Simulation summary

Calculations on LaPtGe3 (I4mm) with r2SCAN-L yield a volume of the unit cell (10 atoms) of 206.4 Å³ and a volume per atom of 20.64 Å³.
With r²SCAN, we obtain for Sc2IrIn (Fm-3m) a volume of the unit cell (16 atoms) of 305.0 Å³.
Calculations on Lu3Co2Ir5B2 (Cm) with r²SCAN yield a volume of the unit cell (Z = 2) of 354.2 Å³.
With PBE, we obtain for AlBaSi (P4/nmm) a volume of the unit cell of 180.1 Å³ and a number of formula units Z of 2.
Calculations on Mg3SSeTe (Imm2) with PET-MAD-S 1.6 (machine-learned potential) yield a volume of the unit cell (Z = 2) of 327.3 Å³.
Calculations on MoS3Ti (P2_1/m) with PBEsol yield a volume of the unit cell of 161.6 Å³ and a number of formula units Z of 2.
With PET-OMat-S (machine-learned potential), we obtain for Ba4PbP (P4/mmm) a volume of the unit cell (Z = 1) of 267.5 Å³ and a volume per atom of 44.59 Å³.
With r2SCAN+rVV10, we obtain for GaSb (R-3m) a volume of the unit cell (hexagonal axes) of 343.9 Å³ and a number of atoms in the cell of 12.
With PBEsol, we obtain for Cu3La3Sb4 (I-43d) a volume of the unit cell of 925.4 Å³ and a number of formula units Z of 4.
Calculations on Ag6GaIn5 (Immm) with r²SCAN yield a volume of the unit cell (Z = 2) of 477.4 Å³.
With r²SCAN, we obtain for C2CsKPd (C2/m) a volume of the unit cell (Z = 4) of 532.6 Å³.
With PBE, we obtain for antimony(III) oxyfluoride (SbOF) (Ibam) a volume of the unit cell of 351.8 Å³ and a number of formula units Z of 8.
With r²SCAN, we obtain for CoInIrTi (F-43m) a volume of the unit cell (16 atoms) of 241.6 Å³.
With r2SCAN+U+rVV10, we obtain for Br4F2TiV (P2/c) a volume of the unit cell (Z = 2) of 367.7 Å³.
With PBE+D3(BJ), we obtain for ReS2Te2W (P-6m2) a volume of the unit cell (Z = 1) of 124.3 Å³ and a volume per atom of 20.71 Å³.
With PET-MAD-S 1.6 (machine-learned potential), we obtain for ordered Ba0.5Sr0.5F (C2/m) a volume of the unit cell of 227.2 Å³ and a number of atoms in the cell of 8.
With MACE-MPA-0 (machine-learned potential), we obtain for Mn6FeGaN2 (Fm-3m) a volume of the unit cell of 425.8 Å³ and a number of formula units Z of 4.
With r²SCAN, we obtain for Se3Te2Zn5 (Imm2) a volume of the unit cell of 499.4 Å³, a number of formula units Z of 2 and a volume per atom of 24.97 Å³.
Calculations on ordered HfTa0.5Nb0.5Si (Immm) with HSE06 yield a volume of the unit cell of 212.8 Å³, a number of atoms in the cell of 12 and a volume per atom of 17.74 Å³.
Calculations on C14H12Cl2N2O (P-1) with r2SCAN+rVV10 yield a volume of the unit cell (Z = 2) of 644.8 Å³.
With PBEsol, we obtain for BaBeO4Sn (Cm) a volume of the unit cell of 220.3 Å³, a number of atoms in the cell of 14 and a volume per atom of 15.73 Å³.
With PBEsol, we obtain for AlGaN2 (Cm) a volume of the unit cell of 174.6 Å³, a number of formula units Z of 4 and a volume per atom of 10.91 Å³.
With r²SCAN, we obtain for IrLa2O6Pd (C2/c) a volume of the unit cell (Z = 4) of 540.0 Å³ and a volume per atom of 13.50 Å³.
Calculations on RuCo4NiGa2 (R-3m) with SevenNet-l3i5 (machine-learned potential) yield a volume of the unit cell (hexagonal axes) of 284.4 Å³ and a number of atoms in the cell of 24.
Calculations on Al2MnPb (P6_3/mmc) with r²SCAN (remark: doubtful) yield a volume of the unit cell of 158.0 Å³ and a number of atoms in the cell of 8.
Calculations on Cs4F12Mn3Zn (R-3m) with PBE+U yield a volume of the unit cell (hexagonal axes, Z = 3) of 1071 Å³.
Calculations on ordered Rb0.75K0.25GaH (Pm) with r²SCAN yield a volume of the unit cell of 282.3 Å³ and a number of atoms in the cell of 12.
Calculations on Br4InOW (C2/m) with r2SCAN+rVV10 yield a volume of the unit cell (14 atoms) of 357.4 Å³.
Calculations on BrNa2O2 (C2/c) with r2SCAN+rVV10 yield a volume of the unit cell (20 atoms) of 359.8 Å³.
Calculations on lanthanum cuprate (La2CuO4) (Fmmm) with revPBE yield a volume of the unit cell of 418.2 Å³ and a number of atoms in the cell of 28.
Calculations on AlCu (P3m1) with EAM (force field) yield a volume of the unit cell of 57.51 Å³ and a number of formula units Z of 2.
With RPBE, we obtain for CuAu-ordered GaInSb2 a volume of the unit cell of 136.8 Å³, a number of formula units Z of 1 and a volume per atom of 34.20 Å³.